TeO3(0001) [R-3c] on top of As2Te3(100) [C2/m] was studied in r2SCAN+rVV10, where its ideal work of separation (W_sep) equals 1.45 J m-2, its shortest interfacial contact distance equals 1.77 angstrom and its potential step due to the interface dipole equals -0.292 eV.
P63/mmc MoTe2(0001) on Fm-3m Cs2PbCl6(111) was studied in r2SCAN+rVV10, where its ideal work of separation (W_sep) equals 0.287 J m-2, its shortest interfacial contact distance equals 3.82 angstrom and its potential step due to the interface dipole equals -0.851 eV.
Ba2CaWO6(112) [I4/m] on top of CuInSe2(110) [I-42d] was studied in r2SCAN+rVV10, where its ideal work of separation (W_sep) equals 0.79 J m-2, its shortest interfacial contact distance equals 1.93 angstrom and its potential step due to the interface dipole equals -1.17 eV.
Within r2SCAN+rVV10, F-43m AlAs(110) on Fd-3m Lu2Ti2O7(110) is found to have an ideal work of separation (W_sep) of 0.72 J m-2, a shortest interfacial contact distance of 1.74 angstrom and a potential step due to the interface dipole of 0.14 eV.
Within r2SCAN+rVV10, Pmmn CuTe(001) on P21/m Ir4Si5(001) is found to have an ideal work of separation (W_sep) of 0.86 J m-2, a shortest interfacial contact distance of 2.61 angstrom and a Φ(CuTe) − Φ(Ir4Si5) of 0.14 eV.
InGaP2(100) [P-4m2] [zincblende (110)] on top of YScO3(001) [Pnma] was studied in r2SCAN+rVV10, where its ideal work of separation (W_sep) equals 1.51 J m-2, its shortest interfacial contact distance equals 1.92 angstrom and its potential step due to the interface dipole equals 1.40 eV.
Within r2SCAN+rVV10, LaN(100) [Fm-3m] on top of NaN3(01-12) [R-3m] is found to have an ideal work of separation (W_sep) of 0.367 J m-2, a shortest interfacial contact distance of 2.86 angstrom and a potential step due to the interface dipole of 0.527 eV.
the Sn-terminated 211 MAX-structured Ti2SnC(0001)–RuAl(110) interface was studied in r2SCAN+rVV10 (remark: this method failed its lab check), where its separation work equals 2.96 J m-2, its min(W_sep, 2γ_metal) equals 2.96 J m-2 and its contact angle (CA) equals 85 deg.
Ag(100) [Fm-3m] on top of BaZrN2(001) [P4/nmm] was studied in r2SCAN+rVV10 (remark: this method failed a lab check: work of separation), where its ideal work of separation (W_sep) equals 0.886 J m-2.
P42/mnm GeO2(110) on C2/m Ga4GeO8(001) was studied in r2SCAN+rVV10, where its ideal work of separation (W_sep) equals 2.38 J m-2, its shortest interfacial contact distance equals 1.88 angstrom and its potential step due to the interface dipole equals 0.496 eV.
Within r2SCAN+rVV10, F-43m GaSb(110) on Pnma GeSe(001) is found to have an ideal work of separation (W_sep) of 0.384 J m-2, a shortest interfacial contact distance of 2.49 angstrom and a potential step due to the interface dipole of -0.0790 eV.
Within r2SCAN+rVV10, Hf2S(0001) [P6_3/mmc] on top of InSe(0001) [P6_3/mmc] (remark: this method failed a lab check: work of separation) is found to have an ideal work of separation (W_sep) of 2.73 J m-2.
Within r2SCAN+rVV10, P63/mmc WS2(0001) on C2/c SnNb2O6(100) is found to have an ideal work of separation (W_sep) of 0.22 J m-2, a shortest interfacial contact distance of 3.42 angstrom and a potential step due to the interface dipole of 0.12 eV.
Sr3P4(110) [Fdd2] on top of Ga2O3(100) [C2/m] was studied in r2SCAN+rVV10, where its ideal work of separation (W_sep) equals 0.721 J m-2, its shortest interfacial contact distance equals 2.34 angstrom and its potential step due to the interface dipole equals -0.527 eV.
Pd3Sn(100) [Pm-3m] on top of Pb(100) [Fm-3m] was studied in r2SCAN+rVV10, where its ideal work of separation (W_sep) equals 2.64 J m-2, its shortest interfacial contact distance equals 2.74 angstrom and its Φ(Pd3Sn) − Φ(Pb) equals 1.06 eV.
NbN(100) [Fm-3m] on top of In(001) [I4/mmm] was studied in r2SCAN+rVV10, where its ideal work of separation (W_sep) equals 1.16 J m-2, its shortest interfacial contact distance equals 2.48 angstrom and its Φ(NbN) − Φ(In) equals -0.875 eV.